Simulation summary

Crystal & Symmetry & Method & Result \\
\hline
FHoMoO4 & P21/c & r2SCAN & unit cell volume 384.7 Å³; number of atoms in the cell 28; volume per atom 13.74 Å³ \\
gallium(III) selenide (Ga2Se3) & Cmc21 & vdW-DF-cx & volume of the unit cell (20 atoms) 487.8 Å³ \\
ZrSe2 & R-3m & optB88-vdW & unit-cell volume (hexagonal axes) 238.8 Å³; number of atoms in the cell 9 \\
Bi4SeTe5 & P2/m & rev-vdW-DF2 & unit cell volume 338.7 Å³; number of formula units Z 1 \\
AgSn & I41/amd & PET-OMAD-S (machine-learned potential) & volume of the conventional unit cell 166.2 Å³; number of atoms in the cell 8; volume per atom 20.77 Å³ \\
mercurous fluoride (HgF) & I4/mmm & optB86b-vdW & unit cell volume (8 atoms) 150.6 Å³ \\
CFY2 & P2/m & r2SCAN & volume of the conventional unit cell 144.6 Å³; number of atoms in the cell 8 \\
CaFeO6Si2 hedenbergite & - & optB88-vdW & volume of the conventional unit cell 449.2 Å³; number of formula units Z 4 \\
6R-tantalum disulfide & - & rev-vdW-DF2 & cell volume (hexagonal axes, Z = 6) 342.3 Å³ \\
AlB5N3P3 & P3m1 & LDA & unit cell volume 126.2 Å³; number of atoms in the cell 12 \\
NbO5Ta & Pmc21 & PET-OMAD-S (machine-learned potential) & volume of the conventional unit cell (Z = 2) 246.0 Å³; volume per atom 17.57 Å³ \\
CuIO6Sr & P-31c & PBEsol & unit cell volume (18 atoms) 245.5 Å³; volume per atom 13.64 Å³ \\
In4AsN3 & P-43m & r²SCAN+rVV10 & volume of the conventional unit cell 145.8 Å³; number of atoms in the cell 8; volume per atom 18.23 Å³ \\
MgPb4S2Se3 & R-3m & PET-OMat-S (machine-learned potential) & volume of the conventional unit cell (hexagonal axes, Z = 3) 808.8 Å³; volume per atom 26.96 Å³ \\
Gd2FeSbO7 & Imma & r²SCAN+U & unit cell volume 550.0 Å³; number of atoms in the cell 44; volume per atom 12.50 Å³ \\
Ba3Cr2S7 & P21/m & r2SCAN & unit cell volume 653.5 Å³; number of atoms in the cell 24; volume per atom 27.23 Å³ \\